Simulation summary

BaMg$_{6}$Zn$_{2}$ in No. 123 was studied in r²SCAN, where its CIE 1976 lightness equals 89, its a* equals 0.00, its colour coordinate b* equals -6 and its chroma in the CIE L*a*b* colour space equals 6. Al$_{2}$Cu$_{4}$ScTi in No. 123 was studied in r²SCAN, where its CIE 1976 lightness equals 70, its a* equals 6, its colour coordinate b* equals 2 and its chroma in the CIE L*a*b* colour space equals 7. Ba$_{3}$Pt$_{2}$Sr$_{2}$ in No. 12 was studied in r²SCAN, where its CIE 1976 lightness equals 76, its a* equals 0.00, its colour coordinate b* equals 25 and its chroma in the CIE L*a*b* colour space equals 25. Ru$_{2}$Ta$_{3}$ in No. 123 was studied in r²SCAN, where its CIE 1976 lightness equals 77, its a* equals 1, its colour coordinate b* equals -2 and its chroma in the CIE L*a*b* colour space equals 2. AgPtSr in No. 14 was studied in r²SCAN, where its CIE 1976 lightness equals 72, its a* equals 0.00, its colour coordinate b* equals 2 and its chroma in the CIE L*a*b* colour space equals 2. Ni$_{2}$RuSc$_{4}$ in No. 166 was studied in r²SCAN, where its CIE 1976 lightness equals 70, its a* equals -2, its colour coordinate b* equals -3 and its chroma in the CIE L*a*b* colour space equals 4. CoSc$_{5}$Zn$_{4}$ in No. 123 was studied in r²SCAN, where its CIE 1976 lightness equals 73, its a* equals 1, its colour coordinate b* equals -1 and its chroma in the CIE L*a*b* colour space equals 1. ZrCo3B2 in P6/mmm was studied in r²SCAN, where its CIE 1976 lightness equals 79, its a* equals 2, its colour coordinate b* equals 3 and its chroma in the CIE L*a*b* colour space equals 4.